[r2SCAN-L] SrHg2 [Cmmm] (remark: doubtful: the cell's symmetry or starting geometry may have kept it from a lower structure): unit-cell volume (Z = 2) = 176.7 Å³
[r2SCAN+rVV10] Nowotny–Juza LiZnAs: cell volume = 203.8 Å³, number of atoms in the cell = 12, volume per atom = 16.98 Å³